compound, space group, functional, result
MgSc3O, Cmmm, SevenNet-0 (machine-learned potential), unit cell volume 350.3 Å³; number of atoms in the cell 20
Cl3F, "Cmc2_1, no. 36", HSE06+D3, unit cell volume (Z = 4) 457.9 Å³
aluminum orthotantalate, "P-4m2, no. 115", PBEsol, unit cell volume (6 atoms) 58.56 Å³; volume per atom 9.760 Å³
La2N, "P-3m1, no. 164", r2SCAN+rVV10, unit cell volume 78.12 Å³; number of formula units Z 1
TiPtGe2, "Pmc2_1, no. 26", PBE, unit cell volume 136.0 Å³; number of atoms in the cell 8
K2TeI2Br2, "Amm2, no. 38", PBEsol, unit cell volume 1103 Å³; number of formula units Z 4
HfZrWN3, "C2, no. 5", vdW-DF-cx, unit cell volume 134.5 Å³; number of formula units Z 2; volume per atom 11.21 Å³
LaAg(CO3)2, "Pmc2_1, no. 26", r2SCAN+rVV10, unit cell volume 243.4 Å³; number of formula units Z 2
stannite-type copper zinc tin selenide, -, PBEsol, unit cell volume (Z = 2) 362.4 Å³
rock-salt PbTe, Fm-3m, PBE, unit cell volume (8 atoms) 286.5 Å³
RuMoN2, "R-3m, no. 166", PBE, unit cell volume (hexagonal axes) 119.5 Å³; number of atoms in the cell 12
YGa3, Pm-3m, PBEsol, unit cell volume (Z = 1) 74.50 Å³; volume per atom 18.63 Å³
HfTa4Mo, "P-1, no. 2", PET-MAD-S 1.6 (machine-learned potential), unit cell volume 109.6 Å³; number of atoms in the cell 6
La2ZnP4, P-4m2, r²SCAN, unit cell volume (7 atoms) 152.5 Å³; volume per atom 21.79 Å³
KIrS2, "P-3m1, no. 164", r²SCAN, unit cell volume (Z = 1) 81.34 Å³
ZrTiN2, "R-3m, no. 166", r²SCAN, unit cell volume (hexagonal axes) 129.5 Å³; number of atoms in the cell 12
Sc2TaNbO8, "P2, no. 3", r²SCAN, unit cell volume 140.5 Å³; number of formula units Z 1; volume per atom 11.71 Å³
Pd4Au3Sb, I4/mmm, r²SCAN, unit cell volume 266.2 Å³; number of atoms in the cell 16; volume per atom 16.64 Å³
Al2TaNbO8, "Cm, no. 8", PBE, unit cell volume 294.5 Å³; number of atoms in the cell 24
V6O11, P-1, r2SCAN+U, unit cell volume (Z = 2) 344.1 Å³
MgCd4Se5, "I-4m2, no. 119", MS2, unit cell volume 563.4 Å³; number of formula units Z 2
Sr4AgAu2Bi, "R-3m, no. 166", HSE06, "unit cell volume (hexagonal axes, Z = 3) 762.7 Å³"
TiTaMoAl9, Fmm2, PBE, unit cell volume (Z = 4) 749.2 Å³
NiSiTe, "R-3m, no. 166", r2SCAN+rVV10, "unit cell volume (hexagonal axes, Z = 6) 326.3 Å³"